Computed values

formula, system, method, remark, result
Al₄₀O₆₀ glass, "Yb replacing Al (YbAl), site-to-site average", HSE, this method missed its lab check; a learned potential made the glass; often inside a band, vertical level above valence band (charge 0 to -1) 6.05 eV; vertical level below conduction band (charge 0 to -1) -0.59 eV
amorphous SiO2, "Ge on Si's site, mean over sites", HSE, this method missed its lab check; a learned potential made the glass; HSE06 spreads holes too much in silica; often inside a band, vertical level above valence band (charge -1 to -2) 8.48 eV; vertical level below conduction band (charge -1 to -2) -0.99 eV
O₆₀Sr₂₀Ti₂₀ glass, "H replacing O (HO), site-to-site average", HSE, this method missed its lab check; a learned potential made the glass; only 1 of 6 sites gave a value, vertical level above valence band (charge -1 to 0) 3.17 eV; vertical level below conduction band (charge -1 to 0) 1.84 eV
Al₂₀La₂₀O₆₀ glass, "F replacing O (FO), site-to-site average", HSE, this method missed its lab check; a learned potential made the glass; only 1 of 6 sites gave a value, vertical level above valence band (charge 0 to -1) 5.58 eV; vertical level below conduction band (charge 0 to -1) -0.29 eV
O₆₆.₆₇Zr₃₃.₃₃ glass, "Ag interstitial (Agᵢ), site-to-site average", HSE, this method missed its lab check; a learned potential made the glass, vertical level above valence band (charge +2 to +1) 2.26 eV; vertical level below conduction band (charge +2 to +1) 2.95 eV; vertical level above valence band (charge 0 to +1) 2.93 eV; vertical level below conduction band (charge 0 to +1) 2.25 eV
amorphous HfO2, "interstitial O, mean over sites", HSE, this method missed its lab check; a learned potential made the glass; only 1 of 6 sites gave a value, vertical level above valence band (charge 0 to +1) -0.09 eV; vertical level below conduction band (charge 0 to +1) 5.70 eV; vertical level above valence band (charge 0 to -1) 5.41 eV; vertical level below conduction band (charge 0 to -1) 0.02 eV
Si₀.₄₂₈₆N₀.₅₇₁₄ glass, "Br interstitial (Brᵢ), site-to-site average", HSE, this method missed its lab check in oxides; a learned potential made the glass, vertical level above valence band (charge +1 to 0) 3.33 eV; vertical level below conduction band (charge +1 to 0) 0.89 eV; vertical level above valence band (charge 0 to -1) 2.51 eV; vertical level below conduction band (charge 0 to -1) 1.71 eV
amorphous Na2Si2O5, "Ti on Si's site, mean over sites", HSE, this method missed its lab check; a learned potential made the glass; HSE06 spreads holes too much in silica; only 1 of 6 sites gave a value, vertical level above valence band (charge +1 to 0) 2.93 eV; vertical level below conduction band (charge +1 to 0) 2.33 eV